First-principles data

Calculations on Cl on O's site in LaBiO4 (C2/c) (site 8f at 0.16 0.29 0.66) with r2SCAN with HSE06 band edges (remark: further charges may be stable) yield an ε(+/-) − Ev of 2.21 eV and an Ec − ε(+/-) of 0.24 eV.
Calculations on N on Se's site in AgCu2TaSe4 (P-42m) with DD-RSH-CAM yield an ε(0/-) − Ev of 1.16 eV and an Ec − ε(0/-) of 1.65 eV.
With HSE06, we obtain for V_O in orthorhombic Al₂MgO₄ (Cmcm) (site 8f at 0 0.27 0.61) (remark: further charges may be stable) an ε(2+/+) − Ev of 3.48 eV, an Ec − ε(2+/+) of 3.64 eV, an ε(+/0) − Ev of 3.86 eV and an Ec − ε(+/0) of 3.26 eV.
Calculations on the Si_B–O_N center in zincblende BN with PBE0 yield an ε(2+/0) − Ev of 4.32 eV.